Simulation summary

Within DFT-r2SCAN, ThAgPO (space group P4/nmm) (at 300 K) (remark: These force constants put the top of the spectrum at 499 cm⁻¹, where frozen waves give 563, so the fit is doubtful) is found to have a median group velocity of heat-carrying phonons along the direction of lowest thermal conductivity of 1.5 km s⁻¹ and a median relaxation time τ of the heat carriers in the most thermally resistive direction of 23 ps.